First-principles data

MgTeO3·6H2O (R3) by r2SCAN+rVV10 shifted to the HSE06 gap -> n(E ⊥ c) at 589 nm 1.65, refractive index along the c axis at 589 nm 1.60